| Compound | Symmetry | Theory | Result |
|---|---|---|---|
| Pb2PdO3 | Immm | DFT (PBEsol) | unit-cell volume 183.5 Å³; number of formula units Z 2 |
| Ga2Si4O11 | P1 | r2SCAN+rVV10 | unit-cell volume (Z = 1) 222.7 Å³ |
| LuThAl6 | P-6m2 | r2SCAN+D3(BJ)-ATM | unit-cell volume 158.1 Å³; number of formula units Z 1 |
| ordered InAs0.5Sb0.5 | P-4m2 | DFT-LDA | unit-cell volume 122.7 Å³; number of atoms in the cell 4; volume per atom 30.66 Å³ |
| B2AlP2As | P3m1 | MACE-MPA-0 (machine-learned potential) | unit-cell volume (Z = 1) 90.93 Å³; volume per atom 15.15 Å³ |
| Ni17Rh2O20 | P1 | r2SCAN+U | unit-cell volume (39 atoms) 368.5 Å³; volume per atom 9.450 Å³ |
| Sb5O7I | P21/c | rVV10 | unit-cell volume 1020 Å³; number of atoms in the cell 52 |
| MgCu4Sn | F-43m | DFT (PBE) | unit-cell volume 356.0 Å³; number of formula units Z 4 |
| B2 RuAl | Pm-3m | AM05 | unit-cell volume (Z = 1) 26.31 Å³ |
| CSe2 | R-3m | HSE06+D3 | unit-cell volume (hexagonal axes) 310.6 Å³; number of atoms in the cell 9 |
| Cs2Ag2BaI6 | C2/m | r2SCAN+rVV10 | unit-cell volume 1044 Å³; number of atoms in the cell 22 |
| Na2ScSbSe4 | P2/m | PET-OMat-S+D3(BJ) (machine-learned potential) | unit-cell volume 189.1 Å³; number of formula units Z 1 |